r2SCAN meta-GGA predicts that hexagonal NdCrGe3 (P6_3/mmc) has a ΔE_hull of 50 meV per atom, an electronic DOS g(E_F) of 0.24 per eV per atom, a band value of the electronic specific heat coefficient of 2.75 mJ/(mol K²), a theoretical density of 7.14 g/cm3 and a net magnetisation without the 4f contribution of 0.00 μB per formula unit.
r2SCAN meta-GGA predicts that tetragonal SrCuZnGe2 (I-4m2) has a ΔE_hull of 0.0 meV per atom, an atomization energy per atom of 3.41 eV/atom, an electronic DOS g(E_F) of 0.22 per eV per atom, a band value of the electronic specific heat coefficient of 2.55 mJ/(mol K²) and a theoretical density of 6.27 g/cm3.
r2SCAN meta-GGA gives tetragonal K2PuTa2O7 (I4/mmm) a ΔE_hull of 32 meV per atom, an atomization energy per atom of 6.32 eV/atom, an electronic DOS g(E_F) of 0.30 per eV per atom, a band value of the electronic specific heat coefficient of 8.4 mJ/(mol K²), a theoretical density of 7.67 g/cm3 and a formation energy with SOC of -2.879 eV/atom.
r2SCAN meta-GGA gives rhombohedral BaNi2Ge (R-3m) a ΔE_hull of 36 meV per atom, an atomization energy per atom of 4.18 eV/atom, an electronic DOS g(E_F) of 0.71 per eV per atom, a band value of the electronic specific heat coefficient of 6.68 mJ/(mol K²) and a theoretical density of 6.64 g/cm3.
r2SCAN meta-GGA predicts that monoclinic Au7Zn3Ga (C2/m) has a ΔE_hull of 87 meV per atom, an atomization energy per atom of 2.94 eV/atom, an electronic DOS g(E_F) of 0.26 per eV per atom, a band value of the electronic specific heat coefficient of 6.8 mJ/(mol K²), a theoretical density of 14.15 g/cm3 and a formation energy with SOC of -0.096 eV/atom.
r2SCAN meta-GGA predicts that tetragonal Ba4Ru3O10 (I4/mmm) has a ΔE_hull of 22 meV per atom, an atomization energy per atom of 5.40 eV/atom, an electronic DOS g(E_F) of 0.19 per eV per atom, a band value of the electronic specific heat coefficient of 7.8 mJ/(mol K²) and a theoretical density of 7.09 g/cm3.
r2SCAN meta-GGA gives BaPd3Pt2 (P6/mmm) a ΔE_hull of 78 meV per atom, an atomization energy per atom of 4.69 eV/atom, an electronic DOS g(E_F) of 0.80 per eV per atom, a band value of the electronic specific heat coefficient of 11.28 mJ/(mol K²), a theoretical density of 12.01 g/cm3 and a formation energy with SOC of -0.389 eV/atom.
r2SCAN meta-GGA gives tetragonal AcMnOsGe2 (I-4m2) a ΔE_hull of 27 meV per atom, an atomization energy per atom of 5.03 eV/atom, an electronic DOS g(E_F) of 0.34 per eV per atom, a band value of the electronic specific heat coefficient of 4.00 mJ/(mol K²), a theoretical density of 10.26 g/cm3 and a formation energy with SOC of -0.500 eV/atom.